Calculated properties

r²SCAN predicts that LiSc2CuGaH (P4/nmm) has a unit cell volume of 178.3 Å³ and a number of formula units Z of 2.
r2SCAN+rVV10 gives K3In2Te4 (Pnnm) a unit cell volume of 679.3 Å³ and a number of formula units Z of 2.
PET-OMat-S (machine-learned potential) gives Zr2HfN3 (Immm) a unit cell volume of 143.7 Å³ and a number of atoms in the cell of 12.
GFN1-xTB (tight binding) predicts that 2H-tungsten(IV) selenide (remark: doubtful: it relaxed to a cell whose proportions differ from the given one's by over 8%) has a unit cell volume (6 atoms) of 113.1 Å³.
GGA-PBEsol predicts that Rb4BeAs2 (rubidium beryllium arsenide) (R-3m) has a unit cell volume (hexagonal axes) of 783.1 Å³ and a number of atoms in the cell of 21.
GGA-PBEsol predicts that the Ru-Pt compound Ru6Pt (C2/m) has a unit cell volume (14 atoms) of 190.2 Å³.
r²SCAN predicts that ZrSnO4 (zirconium tin oxide) (Cmmm) has a unit cell volume of 150.7 Å³ and a number of formula units Z of 2.
CHGNet 0.3.0 (machine-learned potential) predicts that V4GaS8 (vanadium gallium sulfide) (F-43m) has a unit cell volume of 917.4 Å³ and a number of atoms in the cell of 52.
optB88-vdW gives Zr3CN2 (C2/m) a unit cell volume of 298.1 Å³ and a number of atoms in the cell of 24.
r²SCAN predicts that lead lutetium tantalate (Pb2LuTaO6) (R3) has a unit cell volume (hexagonal axes) of 430.2 Å³, a number of formula units Z of 3 and a volume per atom of 14.34 Å³.
GGA-PBE predicts that Ga5AlAs6 (gallium aluminum arsenide) (R3) has a unit cell volume (hexagonal axes, 36 atoms) of 860.8 Å³.
PET-OMAD-S (machine-learned potential) gives Rb2PtC2 (rubidium platinum carbide) (P-3m1) a unit cell volume (5 atoms) of 128.0 Å³.